Computed values

Calculations on the indium gallium aluminum arsenide InGaAlAs3 (Imm2, #44) with PBE yield a unit cell volume of 308.2 Å³ and a number of atoms in the cell of 12.
Calculations on the ruthenium nickel germanide RuNiGe2 (Pmn21, #31) with PBEsol yield a cell volume of 111.3 Å³ and a number of atoms in the cell of 8.
Calculations on the potassium plutonium oxide K3Pu2O7 (Cmc21, #36) with r2SCAN+U yield a cell volume of 794.9 Å³, a number of atoms in the cell of 48 and a volume per atom of 16.56 Å³.
Calculations on Si2SnGe (Cc) with WC yield a unit-cell volume (16 atoms) of 381.3 Å³.
With LDA, we obtain for S1 Si1 Zr1 (P4/nmm, #129) a cell volume V of 97.25 Å³ and a number of atoms in the cell of 6.
With MACE-MPA-0 (machine-learned potential), we obtain for Ge1 Nb6 Sb1 (Pm-3, #200) a unit cell volume (Z = 1) of 145.0 Å³.
Calculations on Ba2CuNiN2 (P21/c) with r2SCAN yield a unit cell volume of 248.4 Å³, a number of atoms in the cell of 12 and a volume per atom of 20.70 Å³.
Calculations on intermetallic Ca3PdZn8 (C2/m, #12) with r2SCAN+D3(BJ)-ATM yield a unit cell volume of 427.9 Å³ and a number of atoms in the cell of 24.